First-principles data

ZnNiIrMo [I-4m2, tetragonal]
functional: r²SCAN
cell volume (8 atoms): 106.7 Å³
volume per atom: 13.34 Å³